Computed values

KRu4O8 in I4/m, #87 by r²SCAN => permittivity at 633 nm (ε1) 2.0, permittivity at 633 nm (ε2) 6.5
K2Cu2GeS4 in P2/c, #13 by r²SCAN + SOC => undoped Seebeck coefficient with scattering by density of states (900 K) -902 μV/K